First-principles data

Q: What does r2SCAN+rVV10 give for TiP2S6(110) with a WB(001) overlayer?
A: The minimum atom–atom distance between film and substrate is 1.82 Å and the interface dipole potential step ΔV is -0.882 eV.

Task: estimate the r2SCAN+rVV10 result for BaMoO4(101) with a hexagonal NbN(10-11) overlayer.
Answer: minimum atom–atom distance between film and substrate 1.90 Å and interface dipole potential step ΔV 2.40 eV

Q: What does r2SCAN+rVV10 give for ZnP2(001) with a TaB2(10-12) overlayer?
A: The minimum atom–atom distance between film and substrate is 1.98 Å and the interface dipole potential step ΔV is 0.09 eV.

Task: estimate the r2SCAN+rVV10 result for cubic ZrO2(110) with a trigonal SiO2(10-10) overlayer.
Answer: minimum atom–atom distance between film and substrate 1.62 Å

Task: estimate the r2SCAN+rVV10 result for CdZnTe2(001) [zincblende (100)] with an InAs(100) overlayer, coincidence cell 4.
Answer: d_min across the interface 2.44 Å

Task: estimate the r2SCAN+rVV10 result for I4/mmm In(101) on F-43m ZnSe(110).
Answer: minimum atom–atom distance between film and substrate 2.66 Å and interface dipole potential step ΔV -0.81 eV

Task: estimate the r2SCAN+rVV10 result for P41212 Ti5Si4(100) on F-43m AlSb(110).
Answer: minimum atom–atom distance between film and substrate 2.50 Å and interface dipole potential step ΔV -0.852 eV

Task: estimate the r2SCAN+rVV10 result for Ga2Se3(010) with a Pd4Se(110) overlayer.
Answer: minimum atom–atom distance between film and substrate 2.41 Å and interface dipole potential step ΔV -0.108 eV

Q: What does r2SCAN+rVV10 give for Li2PdO2(001) with an Ir(111) overlayer?
A: The minimum atom–atom distance between film and substrate is 2.41 Å and the interface dipole potential step ΔV is 2.13 eV.

Q: What does r2SCAN+rVV10 give for IrAs3(100) with an Ag(100) overlayer?
A: The minimum atom–atom distance between film and substrate is 2.55 Å and the interface dipole potential step ΔV is -0.75 eV.

Q: What does r2SCAN+rVV10 give for Ba2OTe(001) with an YMg(100) overlayer?
A: The minimum atom–atom distance between film and substrate is 3.33 Å and the interface dipole potential step ΔV is 1.16 eV.

Q: What does r2SCAN+rVV10 give for Fm-3m Cu(100) on I41/a CaWO4(001), fit 2?
A: The minimum atom–atom distance between film and substrate is 2.19 Å and the interface dipole potential step ΔV is 0.761 eV.

Q: What does r2SCAN+rVV10 give for KSmS2(10-14) with a ThGe(100) overlayer?
A: The minimum atom–atom distance between film and substrate is 2.87 Å and the interface dipole potential step ΔV is 0.76 eV.

Q: What does r2SCAN+rVV10 give for cubic GaN(110) with a Hf2Si(211) overlayer?
A: The minimum atom–atom distance between film and substrate is 1.82 Å and the interface dipole potential step ΔV is -0.02 eV.

Task: estimate the r2SCAN+rVV10 result for La2Zr2O7(110) with a RuO2(100) overlayer.
Answer: minimum atom–atom distance between film and substrate 1.93 Å and interface dipole potential step ΔV 1.53 eV

Q: What does r2SCAN+rVV10 give for Sr2Nb2O7(010) with a SiO2(100) [I-42d] overlayer?
A: The minimum atom–atom distance between film and substrate is 1.68 Å.

Task: estimate the r2SCAN+rVV10 result for Bi2O2Se(103) with a Ni2Ge(101) overlayer.
Answer: minimum atom–atom distance between film and substrate 1.97 Å

Task: estimate the r2SCAN+rVV10 result for P63/mcm Zr5Si3(10-10) on P63/m Si3N4(10-10).
Answer: minimum atom–atom distance between film and substrate 2.31 Å and interface dipole potential step ΔV -1.36 eV

Task: estimate the r2SCAN+rVV10 result for cubic TaN(100) with a ThRh3(100) overlayer.
Answer: minimum atom–atom distance between film and substrate 2.32 Å and Φ(film) − Φ(substrate) 1.69 eV

Task: estimate the r2SCAN+rVV10 result for MgAl2O4(100) with a TbAs(100) overlayer.
Answer: minimum atom–atom distance between film and substrate 2.16 Å

Q: What does r2SCAN+rVV10 give for Si(111) with a Pd3P2S8(0001) overlayer?
A: The minimum atom–atom distance between film and substrate is 2.24 Å.

Q: What does r2SCAN+rVV10 give for TiO2(101) [I4_1/amd] with a NiB(110) overlayer?
A: The minimum atom–atom distance between film and substrate is 1.87 Å and the interface dipole potential step ΔV is -0.62 eV.

Task: estimate the r2SCAN+rVV10 result for In4Sn3O12(001) with a CuAl(10-1) overlayer.
Answer: minimum atom–atom distance between film and substrate 1.77 Å and interface dipole potential step ΔV -0.08 eV

Task: estimate the r2SCAN+rVV10 result for AlGaN2(010) [wurtzite (10-10)] with a LaH2(111) overlayer.
Answer: minimum atom–atom distance between film and substrate 1.67 Å and interface dipole potential step ΔV -1.55 eV